r2SCAN run on tetragonal Zr-Ti-Zn compound Zr₃TiZn₄ (P4/mmm) finished: unit-cell volume = 140.6 Å³, number of formula units Z = 1
OFR2 run on cubic V-Fe-W compound V₄FeW₃ (Im3̄m) finished: unit cell volume = 218.2 Å³, number of atoms in the cell = 16, volume per atom = 13.64 Å³